At the r2SCAN meta-GGA level, Au2Ga2Sn(0001) [P6_3/mmc] (Ga-terminated, with Au beneath) shows an isotropic surface stress f (tensile positive) of 0.2 N/m.
At the r2SCAN meta-GGA level, Sc2PdCu(1 0 2) [P4/mmm] (Sc2PdCu-terminated, with Sc2PdCu beneath) shows an isotropic surface stress f (tensile positive) of 1.3 N/m.
According to r2SCAN meta-GGA, Sc6SeS5(1 3 1) [C2/m] (Sc-terminated, with Sc4SeS5 beneath) has an isotropic surface stress f (tensile positive) of 2.4 N/m.
According to r2SCAN meta-GGA, Pd5GaAs(1 0 0) [P4/mmm] (terminated by half a plane of Pd2Ga, with Pd3As beneath) has an isotropic surface stress f (tensile positive) of 0.8 N/m.
At the r2SCAN meta-GGA level, the (10-2) surface of CuZn2IrO6 [P21/c] (ending in half a plane of Cu over O) shows an isotropic surface stress f (tensile positive) of -1.9 N/m.
At the r2SCAN meta-GGA level, CaCrNiAs2(0 0 1) [I-4m2] (terminated by half a plane of Ca, with As beneath) shows an isotropic surface stress f (tensile positive) of 0.1 N/m.
According to r2SCAN meta-GGA, AgPS(0 1 0) [Pnma] (AgPS-terminated, with AgPS beneath) has an isotropic surface stress f (tensile positive) of 0.7 N/m.
At the r2SCAN meta-GGA level, Ta3AlC2 MAX phase(10-10) (terminated by C (out of TaC), with Ta (out of TaC) and TaAl beneath) shows an isotropic surface stress f (tensile positive) of 1.2 N/m.
According to r2SCAN meta-GGA, DyCuSb2(1 0 0) [P4/nmm] (DyCuSb2-terminated, with DyCuSb2 beneath) has an isotropic surface stress f (tensile positive) of 1.0 N/m.
At the r2SCAN+rVV10 level, Ba2MgAl2As4(2 0 -1) [C2/m] (terminated by half a plane of Mg, with As beneath) shows an isotropic surface stress f (tensile positive) of 0.0 N/m.
At the r2SCAN+rVV10 level, Cs4PbO4(1 0 0) [P2_1/c] (CsO-terminated, with Cs beneath) shows an isotropic surface stress f (tensile positive) of 0.4 N/m.
According to r2SCAN meta-GGA, Mg4ZrAg(1 0 1) [P4/mmm] (Mg-terminated, with Mg and ZrAg beneath) has an isotropic surface stress f (tensile positive) of 1.3 N/m.
According to r2SCAN meta-GGA, the (001) surface of EuCu [Pnma] (ending in Cu over Eu) has an isotropic surface stress f (tensile positive) of 0.4 N/m.
At the r2SCAN meta-GGA level, orthorhombic Ca2Si(1 0 0) [Pnma] (Ca-terminated, with Ca and 2 Si beneath) shows an isotropic surface stress f (tensile positive) of 1.1 N/m.
At the r2SCAN meta-GGA level, the (001) surface of Ca6Ga2O [P21/c] (ending in half a plane of O over 2 Ca) shows an isotropic surface stress f (tensile positive) of -0.3 N/m.
According to r2SCAN meta-GGA, YbCu4Cd(1 1 0) [F-43m] (terminated by half a plane of Cu, with YbCu2Cd beneath) has an isotropic surface stress f (tensile positive) of 0.8 N/m.